CuCdMn2O6 (C2/m) by r2SCAN+U → crystal density 5.31 g/cm³, E_compound − E_competing phases 46 meV per atom
SrAgAs (P6_3/mmc), conduction-band electrons by r2SCAN + SOC (remark: The undoped crystal's own electrons and holes change the coefficient by 10 μV/K or more up to 10¹⁸ per cm³ at 600 K and up to 10¹⁹ at 900 K, and the second set's often at heavier doping and lower temperature too. Those values hang on the gap, and on giving electrons and holes the same relaxation time. r2SCAN usually makes a gap too narrow. HSE06 gives these bands a gap of 0.32 eV) → peak thermoelectric power factor per relaxation time at 300 K for a thermopower magnitude of 100 μV/K or more 0.90 ×10¹⁰ W/(m K² s)
YCoNiGa2 (I-4m2) by r2SCAN meta-GGA → Y 4d PDOS at EF (states/eV/Y atom) 0.62, Co 3d PDOS at EF (states/eV/Co atom) 0.74, Ni 3d PDOS at EF (states/eV/Ni atom) 0.47, Ga 4s PDOS at EF (states/eV/Ga atom) 0.037, Ga 4p PDOS at EF (states/eV/Ga atom) 0.34
cubic Cu3TaS4 (100) grown on tetragonal BaWO4 (001) by r2SCAN+rVV10 → minimum interfacial distance 2.00 Å